DFT results

formula  space group  functional  remark  ΔH_mix relative to TiO2 (I41/amd) and ZrO2 (I41/amd) [meV per atom]
ordered Zr0.5Ti0.5O2  I-4m2  PBE  doubtful: the cell and its end members may not have kept one structure  24.52